Computed values

Q: What does r2SCAN meta-GGA give for NaLa(SO4)2·H2O [P3121, #152]?
A: The isotropic average of the electronic dielectric tensor is 2.55.

Task: estimate the r2SCAN meta-GGA result for Al1 O2 Tl1 [Fd-3m, #227].
Answer: isotropic average of the electronic dielectric tensor 4.87

Task: estimate the r2SCAN meta-GGA result for barium gallate [P6322, #182].
Answer: isotropic average of the electronic dielectric tensor 3.21

Task: estimate the r2SCAN+rVV10 and r2SCAN result for Ge1 Hf1 Te4 [Cmc21, #36].
Answer: isotropic average of the electronic dielectric tensor 13.29

Task: estimate the r2SCAN+rVV10 and r2SCAN result for Ge1 Te4 Ti1 [Cmc21, #36].
Answer: isotropic average of the electronic dielectric tensor 16.92